First-principles data

Crystal & Space group & Case & Method & Remark & Result \\
\hline
AgZn$_{3}$InS$_{5}$ & P1, triclinic & substitutional dysprosium on the silver site, 1a (0.5, 0.52, 0.6) & r2SCAN with HSE06 band edges & - & N$_{unpaired}$ (excluding 4f, q = +2) 0.00; N$_{unpaired}$ (excluding 4f, q = +1) 1; N$_{unpaired}$ (excluding 4f, q = 0) 0.00 \\
MgSeO4 & Pnma & Dy on Mg's site & r2SCAN with HSE06 band edges & - & N$_{unpaired}$ (excluding 4f, q = +1) 0.00; N$_{unpaired}$ (excluding 4f, q = 0) 1; N$_{unpaired}$ (excluding 4f, q = -1) 0.00 \\
KNaNdTaO5 & P4/nmm & Zr on Nd's site & r2SCAN with HSE06 band edges & further charges may be stable & N$_{unpaired}$ (excluding 4f, q = +1) 0.00; N$_{unpaired}$ (excluding 4f, q = 0) 1 \\
CuGeSe$_{7}$Y$_{3}$ & No. 173 & point defect $\mathrm{Tb_{Y}}$ & r2SCAN with HSE06 band edges & - & N$_{unpaired}$ (excluding 4f, q = +1) 1; N$_{unpaired}$ (excluding 4f, q = 0) 0.00 \\
Dy2O3 & Ia-3 & interstitial Dy & r2SCAN with HSE06 band edges & - & N$_{unpaired}$ (excluding 4f, q = +3) 0.00; N$_{unpaired}$ (excluding 4f, q = +2) 1; N$_{unpaired}$ (excluding 4f, q = +1) 0.00; N$_{unpaired}$ (excluding 4f, q = 0) 1; N$_{unpaired}$ (excluding 4f, q = -1) 2 \\
Mg4HgS5 & R3m & Nd on Hg's site & r2SCAN with HSE06 band edges & further charges may be stable & N$_{unpaired}$ (excluding 4f, q = +1) 0.00; N$_{unpaired}$ (excluding 4f, q = 0) 1 \\
FSTb & No. 129 & point defect $\mathrm{V_{Tb}}$ & r2SCAN with HSE06 band edges & further charges may be stable & N$_{unpaired}$ (excluding 4f, q = +1) 0.00; N$_{unpaired}$ (excluding 4f, q = -1) 0.00; N$_{unpaired}$ (excluding 4f, q = -2) 1; N$_{unpaired}$ (excluding 4f, q = -3) 0.00 \\
HgMgO$_{2}$ & No. 166 & point defect $\mathrm{Gd_{Hg}}$ & r2SCAN with HSE06 band edges & further charges may be stable & N$_{unpaired}$ (excluding 4f, q = +1) 0.00; N$_{unpaired}$ (excluding 4f, q = 0) 1 \\